DFT results

When Ca3Mg7Cu4 (C2/m) is calculated with r2SCAN, the interband contribution to ε_2 at 0.5 eV is 138, the interband contribution to ε_2 at 0.75 eV is 74, the interband contribution to ε_2 at 1 eV is 39, the interband contribution to ε_2 at 1.25 eV is 21, the interband contribution to ε_2 at 1.5 eV is 14 and the interband contribution to ε_2 at 2 eV is 6.7.
We ran r2SCAN on ScPd9Sb2 (P4/mmm) and found that its interband contribution to ε_2 at 3 eV is 15 and its interband contribution to ε_2 at 5 eV is 7.3.
When Zr5Al2Sb (I4/mcm) is calculated with r2SCAN, the interband contribution to ε_2 at 0.5 eV is 67, the interband contribution to ε_2 at 0.75 eV is 47, the interband contribution to ε_2 at 1 eV is 30, the interband contribution to ε_2 at 1.25 eV is 21, the interband contribution to ε_2 at 1.5 eV is 17 and the interband contribution to ε_2 at 2 eV is 16.
We ran r2SCAN on Cr2Ni9Ge (P4/mmm) and found that its interband contribution to ε_2 at 0.5 eV is 109, its interband contribution to ε_2 at 0.75 eV is 56, its interband contribution to ε_2 at 1 eV is 49, its interband contribution to ε_2 at 1.25 eV is 44, its interband contribution to ε_2 at 1.5 eV is 43 and its interband contribution to ε_2 at 2 eV is 29.
When In (Fddd) is calculated with r2SCAN, the interband contribution to ε_2 at 3 eV is 4.5 and the interband contribution to ε_2 at 5 eV is 0.90.
We ran r2SCAN on Y6RhAl2 (P-62m) and found that its interband contribution to ε_2 at 3 eV is 10 and its interband contribution to ε_2 at 5 eV is 6.5.
We ran r2SCAN on SrRhGa2 (R-3m) and found that its interband contribution to ε_2 at 0.5 eV is 20, its interband contribution to ε_2 at 0.75 eV is 36, its interband contribution to ε_2 at 1 eV is 39, its interband contribution to ε_2 at 1.25 eV is 17, its interband contribution to ε_2 at 1.5 eV is 9.8 and its interband contribution to ε_2 at 2 eV is 7.7.
When Sr2Ga2Al3 (C2/m) is calculated with r2SCAN, the interband contribution to ε_2 at 3 eV is 14 and the interband contribution to ε_2 at 5 eV is 5.3.
We ran r2SCAN on CaSc5Zn6 (Immm) and found that its interband contribution to ε_2 at 3 eV is 11 and its interband contribution to ε_2 at 5 eV is 5.8.
When Ca2Cu4GeP3 (P-4m2) is calculated with r2SCAN, the interband contribution to ε_2 at 3 eV is 13 and the interband contribution to ε_2 at 5 eV is 8.3.
We ran r2SCAN on HfTa2Si (Cmcm) and found that its interband contribution to ε_2 at 0.5 eV is 47, its interband contribution to ε_2 at 0.75 eV is 39, its interband contribution to ε_2 at 1 eV is 36, its interband contribution to ε_2 at 1.25 eV is 33, its interband contribution to ε_2 at 1.5 eV is 27 and its interband contribution to ε_2 at 2 eV is 23.
We ran r2SCAN on Nb2Pd9Au (P4/mmm) and found that its interband contribution to ε_2 at 0.5 eV is 25, its interband contribution to ε_2 at 0.75 eV is 40, its interband contribution to ε_2 at 1 eV is 43, its interband contribution to ε_2 at 1.25 eV is 40, its interband contribution to ε_2 at 1.5 eV is 50 and its interband contribution to ε_2 at 2 eV is 39.